First-principles data

compound & space group & system & theory & result \\
\hline
LaCr4Al8 & I4/mmm & - & DFT (r2SCAN) & F$_{vib}$(50 K) 42 meV/atom; F$_{vib}$(100 K) 40 meV/atom; F$_{vib}$(200 K) 28 meV/atom; F$_{vib}$(298 K) 7 meV/atom; F$_{vib}$(600 K) -102 meV/atom; F$_{vib}$(1000 K) -304 meV/atom \\
Sc$_4$PtGa$_3$ & Pmm2 & - & DFT (r2SCAN) & real relative permittivity (n² − k²) at 633 nm -4.6; ε$_2$ at 633 nm 15 \\
TaPt$_2$Zn & P4/mmm & - & DFT (r2SCAN) & electric field gradient asymmetry η at the tantalum nucleus 0.00; V$_{zz}$ at the Zn nucleus -0.07 ×10²¹ V/m²; electric field gradient asymmetry η at the zinc nucleus 0.00 \\
Fr2NaAsBr6 & Fm-3m & - & r²SCAN+rVV10 & electron density-of-states effective mass 1.1 m₀; effective density of states in the conduction band at 300 K 2.9e+19 per cm³; splitting between the lowest and second-lowest conduction bands 1.05 eV; effective mass of a hole (m*$_h$) 2.2 m₀; m*$_{DOS}$,h 7.1 m₀; 300 K effective density of valence-band states N$_V$ 4.7e+20 per cm³ \\
Ta$_2$WMoN$_4$ & Amm2 & - & DFT (r2SCAN) & formation enthalpy -0.82 eV per atom \\
Bi$_{14}$MoO$_{24}$ & P1 & - & DFT (r2SCAN) & 2p orbital population per O atom (occupied states) 5.0; centroid of the occupied O 2p PDOS (E$_{VBM}$ = 0) -2.35 eV \\
Sr$_{0.52}$Si$_{0.36}$Y$_{0.12}$O$_{1.42}$ glass & - & - & a learned potential & mass density 3.944 g/cc; atomic number density 64.522 atoms/nm³; average coordination number of the cations 5.769 \\
Ni$_5$(SeO$_3$)$_4$Cl$_2$ & P-1 & - & r²SCAN+U shifted to the HSE06 gap & n (λ = 589 nm, E at 23° to c) 1.90; refractive index for 589 nm light polarised at an angle of 35° to the b-axis 1.95; index of refraction at 49° to the a-axis for a wavelength of 589 nm 1.96 \\
Ca3SiO4Br2 & P-1 & electrons & r²SCAN + spin-orbit coupling & S at carrier concentration 1e+18 cm⁻³ and T = 300 K -378 μV K⁻¹; S at carrier concentration 1e+19 cm⁻³ and T = 300 K -190 μV K⁻¹; S at carrier concentration 1e+20 cm⁻³ and T = 300 K -59 μV K⁻¹ \\
Sc$_5$Zr$_3$N$_8$ & R-3m & - & DFT (r2SCAN) & rigidity modulus 175 GPa; Young's modulus (Y) 420 GPa \\
MnGaAlO$_4$ & Cmcm & calculated at 300 K & r²SCAN+U & median phonon mean free path for heat conduction 41 nm; median phonon group velocity (heat-carrying modes) 3.6 km s⁻¹; median phonon lifetime (heat-carrying modes) 9.2 ps \\
CaLa$_5$Au$_6$ & Immm & - & DFT (r2SCAN) & average Bader volume per Ca atom 14.7 Å³; average Bader volume per La atom 22.5 Å³; average Bader volume per Au atom 31.6 Å³ \\